Simulation summary

BaLi2SiO4 [I-42m]
functional: DD-r2SCANH
computed direct band gap: 8.182 eV

AuSbS2 [Pm]
functional: PBEsol+D3
remark: doubtful
m_h* (harmonic average over directions): 1.227 m₀

double perovskite La2MgGeO6
functional: LDA+U
volume: 11 Å3/atom

AlAg2F5 [Immm]
functional: r2SCAN
maximum polar LO phonon wavenumber: 682 cm-1